r²SCAN gives Os1 Si1 Ti6 (Pm-3) a net moment per formula unit of 4.01 μB.

GGA-PBE predicts that Co5 H3 (C2/m) has a total magnetic moment per formula unit of 6.7 Bohr magnetons.

r2SCAN+U predicts that As1 Fe2 O4 Zn1 (C2/c) has a net magnetic moment of 0.00 μB/formula unit.

r2SCAN+rVV10 gives Ge1 P2 Rb2 (Ibam) a total magnetic moment of 0.00 μB per formula unit.